{"compound": "Al4Ag4Y3", "space_group": "Immm", "method": "r2SCAN", "ε″ (interband, 3 eV)": 7.9, "ε″ (interband, 5 eV)": 7.4}